{"compound": "D8m pentatungsten trisilicide", "method": "r²SCAN", "highest lattice vibrational frequency [1/cm]": 473, "average phonon frequency [1/cm]": 221, "Debye characteristic temperature from the first moment of the phonon spectrum [K]": 424, "widest phononic band gap [1/cm]": 9, "zero-point vibrational energy [meV atom⁻¹]": 41.1, "specific isochoric heat capacity c_v at T = 298 K [kJ/(kg K)]": 0.177}
{"compound": "ThK2SeS2", "space_group": "C2/m", "system": "Th vacancy", "method": "r²SCAN+rVV10 with HSE06 band edges", "remark": "further charges may be stable", "(+4/+2) level relative to the valence band maximum [eV]": 0.19, "(+4/+2) level's depth below the conduction band minimum [eV]": 3.48, "(+2/0) level relative to the valence band maximum [eV]": 1.21, "(+2/0) level's depth below the conduction band minimum [eV]": 2.46, "(0/-3) level relative to the valence band maximum [eV]": 1.81, "(0/-3) level's depth below the conduction band minimum [eV]": 1.85}
{"compound": "Cd3PBrI2", "space_group": "Pm", "method": "r²SCAN", "frequency of the lowest Γ-point optical mode (negative values denote imaginary frequencies) [1/cm]": 23.70, "direction-averaged optical dielectric constant": 4.829, "directionally averaged long-wavelength refractive index": 2.197}
{"compound": "Li2MgRhO4", "space_group": "P2/m", "method": "r²SCAN", "E_f [eV atom⁻¹]": -1.91}
{"compound": "AlCoFeTi", "space_group": "F-43m", "method": "r²SCAN + SOC", "remark": "The undoped crystal's own electrons and holes change the coefficient by 10 μV/K or more up to 10¹⁹ per cm³ at 600 K and up to 10²⁰ at 900 K, and the second set's often at heavier doping and lower temperature too. Those values hang on the gap, and on giving electrons and holes the same relaxation time. HSE06 gives these bands a gap of 1.43 eV", "thermopower of the undoped material at 300 K assuming DOS-proportional scattering [μV/K]": 643, "thermopower of the undoped material at 600 K assuming DOS-proportional scattering [μV/K]": 336, "thermopower of the undoped material at 900 K assuming DOS-proportional scattering [μV/K]": 227}
{"compound": "Fe2Ni2Ir", "space_group": "C2/m", "method": "r²SCAN", "free-carrier plasma frequency [eV]": 4.36, "square root of the mean-square Fermi velocity [×10⁵ m/s]": 3.96, "product of electrical resistivity ρ and carrier mean free path λ [×10⁻¹⁶ Ω m²]": 12.8, "minimum plasma frequency [eV]": 4.31, "max. plasma freq. [eV]": 4.46, "electrical resistivity times electron mean free path (ρ·λ) for transport along the best axis [×10⁻¹⁶ Ω m²]": 11.5}
{"compound": "tribarium silicate", "space_group": "I4/mcm", "method": "DD-r²SCANH with spin-orbit coupling", "DD-r²SCANH E_g(min. direct) − E_g(fundamental) [eV]": 0.03}
{"compound": "CAsF5N2OSe2", "space_group": "P21/c", "method": "SevenNet-0+D3(BJ) (machine-learned potential)", "mean atomic volume [A^3/atom]": 14.6}